Simulation summary

When bismuth dioxide in C2/c, No. 15 is calculated with DFT (r2SCAN), the hole Fröhlich polaron binding energy is 170 meV and the electron polaron binding energy (Fröhlich model) is 92 meV. When PbSbO2I in Cmcm, No. 63 is calculated with DFT (r2SCAN), the hole Fröhlich polaron binding energy is 90 meV and the electron polaron binding energy (Fröhlich model) is 52 meV.